Simulation summary

Calculations on CuAlGeTe₄ (space group I4̄) with r2SCAN+rVV10 yield an rms thermal displacement of Te atoms parallel to c at 298 K of 0.109 Å and a u_rms of Te perpendicular to c at 298 K of 0.110 Å. Calculations on Ga₄SnS₇ (space group Pc) with r2SCAN yield a r.m.s. amplitude of vibration of gallium parallel to the a axis at 298 K of 0.103 Å, an rms displacement u_rms of Ga along [010] at T = 298 K of 0.109 Å, an rms thermal displacement of Ga atoms parallel to c at 298 K of 0.108 Å, a r.m.s. amplitude of vibration of tin parallel to the a axis at 298 K of 0.130 Å, an rms displacement u_rms of Sn along [010] at T = 298 K of 0.121 Å and an rms thermal displacement of Sn atoms parallel to c at 298 K of 0.172 Å. With r2SCAN+U, we obtain for CaCrP₂O₇ (space group P1̄) a r.m.s. amplitude of vibration of phosphorus parallel to the a axis at 298 K of 0.072 Å, an rms displacement u_rms of P along [010] at T = 298 K of 0.065 Å, an rms thermal displacement of P atoms parallel to c at 298 K of 0.090 Å, a r.m.s. amplitude of vibration of oxygen parallel to the a axis at 298 K of 0.094 Å, an rms displacement u_rms of O along [010] at T = 298 K of 0.088 Å and an rms thermal displacement of O atoms parallel to c at 298 K of 0.118 Å. With r2SCAN, we obtain for NASICON-type AgTi₂(PO₄)₃ an rms thermal displacement of Ag atoms parallel to c at 298 K of 0.081 Å, a u_rms of Ag perpendicular to c at 298 K of 0.286 Å, an rms thermal displacement of Ti atoms parallel to c at 298 K of 0.065 Å, a u_rms of Ti perpendicular to c at 298 K of 0.072 Å, an rms thermal displacement of P atoms parallel to c at 298 K of 0.076 Å and a u_rms of P perpendicular to c at 298 K of 0.069 Å. Calculations on K₂CoF₄ (space group C2/m) with r2SCAN+U yield a r.m.s. amplitude of vibration of potassium parallel to the a axis at 298 K of 0.134 Å, an rms displacement u_rms of K along [010] at T = 298 K of 0.134 Å, an rms thermal displacement of K atoms parallel to c at 298 K of 0.117 Å, a r.m.s. amplitude of vibration of cobalt parallel to the a axis at 298 K of 0.081 Å, an rms displacement u_rms of Co along [010] at T = 298 K of 0.078 Å and an rms thermal displacement of Co atoms parallel to c at 298 K of 0.097 Å. With r2SCAN, we obtain for Mn₆Si₂B (space group P6̄2m) an rms thermal displacement of Mn atoms parallel to c at 298 K of 0.067 Å, a u_rms of Mn perpendicular to c at 298 K of 0.063 Å, an rms thermal displacement of Si atoms parallel to c at 298 K of 0.081 Å, a u_rms of Si perpendicular to c at 298 K of 0.064 Å, an rms thermal displacement of B atoms parallel to c at 298 K of 0.066 Å and a u_rms of B perpendicular to c at 298 K of 0.089 Å. Calculations on C₉H₇NO₄Zn (space group C2/c) with r2SCAN+rVV10 yield a r.m.s. amplitude of vibration of nitrogen parallel to the a axis at 298 K of 0.095 Å, an rms displacement u_rms of N along [010] at T = 298 K of 0.079 Å, an rms thermal displacement of N atoms parallel to c at 298 K of 0.116 Å, a r.m.s. amplitude of vibration of hydrogen parallel to the a axis at 298 K of 0.180 Å, an rms displacement u_rms of H along [010] at T = 298 K of 0.189 Å and an rms thermal displacement of H atoms parallel to c at 298 K of 0.223 Å. Calculations on Ba₂CuO₂F₂ (space group I4/mmm) with r2SCAN yield an rms thermal displacement of Ba atoms parallel to c at 298 K of 0.077 Å, a u_rms of Ba perpendicular to c at 298 K of 0.081 Å, an rms thermal displacement of Cu atoms parallel to c at 298 K of 0.084 Å, a u_rms of Cu perpendicular to c at 298 K of 0.064 Å, an rms thermal displacement of O atoms parallel to c at 298 K of 0.107 Å and a u_rms of O perpendicular to c at 298 K of 0.078 Å.